Simulation summary

M05-2X gives YSmO2Br2 (Imma, orthorhombic) (remark: another spin order may be lower) a total spin moment of 5.00 μB per formula unit.
LDA+U gives ZnCoOTe (P3m1, trigonal) (remark: another spin order may be lower) a total spin moment of 2.62 μB per formula unit.
r2SCAN gives BaHg2As2O8 (P-1, triclinic) a total spin moment of 0.00 μB per formula unit.
r2SCAN+rVV10 gives TcTe7S4O27Cl (P1) (remark: the magnetic order is undecided) a total spin moment of 4.0 μB per formula unit.